Calculated properties

[DFT-PBE] MnFePtNi (Pmmm): volume of the conventional unit cell = 52.50 Å³, number of formula units Z = 1, volume per atom = 13.13 Å³
[DFT-HSE06] HgZn4S3Se2 (Imm2): volume of the conventional unit cell = 446.3 Å³, number of formula units Z = 2
[r2SCAN+rVV10] IrBe₄Al (F4̄3m): volume of the conventional unit cell = 225.4 Å³, number of atoms in the cell = 24
[DFT-r2SCAN] Hf₃Ta₂Ge₂As₂ (Pnma): volume of the conventional unit cell = 636.5 Å³, number of formula units Z = 4
[DFT-PBEsol] Sr₆Cu₅AgZn₆ (P6̄): volume of the conventional unit cell = 391.9 Å³, number of formula units Z = 1
[HSE06+D3] ScPoBr (Pmmn): volume of the conventional unit cell = 190.2 Å³, number of atoms in the cell = 6, volume per atom = 31.69 Å³
[MS2] BaTiSi₃O₉ (P6̄c2): volume of the conventional unit cell = 374.6 Å³, number of formula units Z = 2
[DFT-HSE06] Ba₂ZnAgN (P4/mmm): volume of the conventional unit cell (Z = 1) = 131.3 Å³